Simulation summary

With PBEsol, we obtain for ZrPd (P4/nmm) a density of states within about 0.2 eV of the Fermi level of 0.842 states/eV per atom, a mean Fermi velocity of 3.062 10⁵ m/s, a Poisson's ratio (Hill average) of 0.339, a longitudinal speed of sound in a polycrystal of 4.752 km/s, a transverse speed of sound in a polycrystal of 2.346 km/s and an elastic Debye temperature of 298.7 K.
With r²SCAN, we obtain for TiVSi2 (Pmn21) a density of states within about 0.2 eV of the Fermi level of 0.598 states/eV per atom.
Calculations on LaScC (Pmmn) with WC yield a density of states within about 0.2 eV of the Fermi level of 1.082 states/eV per atom.
Calculations on hexagonal W2N3 with LDA yield a density of states within about 0.2 eV of the Fermi level of 0.429 states/eV per atom.
Calculations on Ta3ZrN4 (P-6m2) with rev-vdW-DF2 yield a density of states within about 0.2 eV of the Fermi level of 0.284 states/eV per atom.
Calculations on a (110)-oriented surface of Au3Sn2Ge2 (C2/m) (11.3 Å film) with HSE06 yield a density of states within about 0.2 eV of the Fermi level of 0.301 states/eV per atom.
With MS-B86bl, we obtain for AuInBi (P63mc) a density of states within about 0.2 eV of the Fermi level of 0.471 states/eV per atom.
With sX-LDA, we obtain for LaAl2Si2 (P-3m1) a density of states within about 0.2 eV of the Fermi level of 0.351 states/eV per atom.
Calculations on a (100) thin film of YZnSn2 (about 9 Å thick) with HSE06 yield a density of states within about 0.2 eV of the Fermi level of 0.376 states/eV per atom.
With rMS-RPBEl, we obtain for Ta3MoN2 (P3m1) (+1.5% biaxial strain in the (0001) plane) a density of states within about 0.2 eV of the Fermi level of 0.500 states/eV per atom, an energy relative to the unstrained cell of 5.054 meV/atom and a mean in-plane stress, positive in tension of 4.430 GPa.
Calculations on Fe4Ga3 (I4/mmm) (on the lattice of Fe4Al3) with BLYP yield a density of states within about 0.2 eV of the Fermi level of 0.578 states/eV per atom, a spin polarisation near the Fermi level of -20.77 % and a largest spin moment on one atom of 2.244 μB.
With PBEsol+D3(BJ)+SOC, we obtain for Ba2SrAg (P4mm) (on the lattice of Ba2SrZn) a density of states within about 0.2 eV of the Fermi level of 0.992 states/eV per atom and a mean Fermi velocity of 3.047 10⁵ m/s.
Calculations on Au5Li4 (I4/mmm) with LDA (VWN) (remark: doubtful) yield a density of states within about 0.2 eV of the Fermi level of 0.344 states/eV per atom.
Calculations on VAg2 (P6/mmm) with WC (remark: not the ground state; doubtful) yield a density of states within about 0.2 eV of the Fermi level of 0.663 states/eV per atom and a mean Fermi velocity of 2.645 10⁵ m/s.
Calculations on AgCuAu3Sn3 (P3m1) (-3% biaxial strain in the (10-10) plane) with PBEsol yield a density of states within about 0.2 eV of the Fermi level of 0.401 states/eV per atom and a mean in-plane stress, positive in tension of -1.909 GPa.
Calculations on the (100) surface of Ni2CuAl (I4/mmm) (3.7 Å film) with PBEsol yield a density of states within about 0.2 eV of the Fermi level of 0.581 states/eV per atom.
Calculations on Zr2CSn (R-3m) (on the lattice of Ti2CSn) with r2SCAN+SOC yield a density of states within about 0.2 eV of the Fermi level of 0.358 states/eV per atom and a mean Fermi velocity of 5.625 10⁵ m/s.
Calculations on Nb4CN (C2/m) with PBEsol yield a density of states within about 0.2 eV of the Fermi level of 0.421 states/eV per atom, a shear modulus (Hill average) of 122.8 GPa, a Young's modulus (Hill average) of 315.4 GPa, a Drude plasma energy (mean over directions) of 4.742 eV, a resistivity times mean free path, ρλ (mean over directions) of 11.79 10⁻¹⁶ Ω m² and a Poisson's ratio (Hill average) of 0.284.
With LDA, we obtain for Ti2NbV2Fe (C2/m) (remark: doubtful: the average over energy may be far from the value at the Fermi level itself, and can even change the other way) a density of states within about 0.2 eV of the Fermi level of 0.885 states/eV per atom.
With PBEsol, we obtain for Ti2W3 (R-3m) (+1% biaxial strain in the (0001) plane) a density of states within about 0.2 eV of the Fermi level of 1.151 states/eV per atom, an energy relative to the unstrained cell of 3.186 meV/atom and a mean in-plane stress, positive in tension of 3.254 GPa.
With optB88-vdW, we obtain for Zr2FeAs2 (P63/mmc) a density of states within about 0.2 eV of the Fermi level of 0.563 states/eV per atom.
With r²SCAN, we obtain for a (100) thin film of Pt2Pd2Sn (about 9 Å thick ({100} on the underlying tetragonal axes)) a density of states within about 0.2 eV of the Fermi level of 0.653 states/eV per atom.
With mBEEF, we obtain for CoBiSe (Pmn21) a density of states within about 0.2 eV of the Fermi level of 0.263 states/eV per atom.
With r2SCAN-L, we obtain for TaPt2Ni (I4/mmm) a density of states within about 0.2 eV of the Fermi level of 0.432 states/eV per atom, a mean Fermi velocity of 4.642 10⁵ m/s and an energy relative to the Pmmn structure of 14.08 meV/atom.
With PBEsol, we obtain for the (0001) surface of MgNi2Cu3 (R-3m) (12.5 Å film) (remark: doubtful) a density of states within about 0.2 eV of the Fermi level of 0.732 states/eV per atom.
With r2SCAN+D3(BJ)-ATM, we obtain for TiNb2Ru4Al (R-3m) (+2% biaxial strain in the (0001) plane) a density of states within about 0.2 eV of the Fermi level of 0.433 states/eV per atom, an energy relative to the unstrained cell of 14.74 meV/atom and a mean in-plane stress, positive in tension of 7.851 GPa.
Calculations on MoRu3 (P63/mmc) with r²SCAN yield a density of states within about 0.2 eV of the Fermi level of 0.973 states/eV per atom.
Calculations on ZrSi2 (Cmmm) with HSE06 yield a density of states within about 0.2 eV of the Fermi level of 0.253 states/eV per atom.
Calculations on L12 CrNi3 (Pm-3m) (+2% uniaxial strain along [001], other dimensions held) with PBEsol yield a density of states within about 0.2 eV of the Fermi level of 1.153 states/eV per atom, a mean Fermi velocity of 2.044 10⁵ m/s, a spin polarisation near the Fermi level of 78.81 %, a largest spin moment on one atom of 2.063 μB, an energy relative to the unstrained cell of 4.368 meV/atom and a uniaxial stress, positive in tension of 6.244 GPa.
With LDA+U, we obtain for LuGeSi (Cmcm) a density of states within about 0.2 eV of the Fermi level of 0.362 states/eV per atom.
Calculations on Ti2AuAg3 (P4mm) with HSE06 yield a density of states within about 0.2 eV of the Fermi level of 0.331 states/eV per atom, a spin polarisation near the Fermi level of 28.16 % and a largest spin moment on one atom of 0.823 μB.
With HISS, we obtain for Sr2EuAl (P4mm) a density of states within about 0.2 eV of the Fermi level of 0.564 states/eV per atom, a spin polarisation near the Fermi level of -9.99 %, a shear modulus (Hill average) of 13.47 GPa, a Young's modulus (Hill average) of 32.12 GPa, an elastic constant C11 of 38.77 GPa and an elastic constant C12 of 4.49 GPa.